Simulation summary

Calculations on interstitial H in BaLaYMgPo5 (Cmc21) with r²SCAN+rVV10, against HSE06's band edges yield a defect donor level below the conduction band edge of 0.59 eV, an acceptor energy level E_A measured from the top of the valence band of 0.55 eV and a min(E_T − E_V, E_C − E_T) for the deepest defect level of 0.55 eV.